Computed values

Compound & Symmetry & System & Method & Change in total magnetic moment [Bohr magnetons] \\
\hline
rhombohedral Sr$_6$YCr(BO$_3$)$_6$ & R-3 & neutral chromium vacancy, μ_Cr at the Cr-rich limit & r²SCAN+U & -6 \\
triclinic bismuth manganese vanadium oxide (BiMnVO$_5$) & P-1 & neutral bismuth vacancy, μ_Bi at the Bi-rich limit & r²SCAN+U & 1 \\
cubic niobium aluminum carbide (Nb$_3$Al$_2$C) & P4$_1$32 & neutral niobium vacancy, μ_Nb at the Nb-rich limit & r²SCAN & 0.0 \\
BaSi4O9 & P321 & neutral Si vacancy, site 6g at 0.15 0.66 0.41, Si-rich & r²SCAN & 0.0 \\
double perovskite Ba$_2$NiMoO$_6$ & - & neutral nickel vacancy, μ_Ni at the Ni-rich limit & r²SCAN+U & 0.0 \\
Magnéli phase V$_4$O$_7$ & - & neutral oxygen vacancy, Wyckoff 2i, x = 0.4, y = 0.53, z = 0.85, oxygen-rich growth & r²SCAN+U & 2 \\
reidite (ZrSiO4) & I41/a & neutral Zr vacancy, Zr-rich & r²SCAN & 0.0 \\
NiSb2O6 & P42/mnm & neutral O vacancy, site 4f at 0.31 0.31 0, O-rich & r²SCAN+U & 0.0 \\
rhombohedral titanium vanadium oxide (TiVO$_3$) & R-3 & neutral oxygen vacancy, μ_O at the O-rich limit & r²SCAN+U & 0.0 \\
orthorhombic TiOCl & Pmmn & neutral chlorine vacancy, μ_Cl at the Cl-rich limit & r²SCAN+U+rVV10 & 1 \\
langasite Ba$_3$Fe$_3$NbSi$_2$O$_{14}$ & - & neutral silicon vacancy, μ_Si at the Si-rich limit & r²SCAN+U & 2 \\
β-MnO$_2$ & P4$_2$/mnm & neutral manganese vacancy, μ_Mn at the Mn-rich limit & r²SCAN+U & 3 \\
tetragonal SnGeO$_4$ & I4$_1$md & neutral tin vacancy, μ_Sn at the Sn-rich limit & r²SCAN & 0.0 \\
monoclinic calcium chromium fluoride (CaCrF$_5$) & C2/c & neutral fluorine vacancy, 8f position, fractional coordinates 0.23, 0.02, 0.62, fluorine-rich environment & r²SCAN+U & 1 \\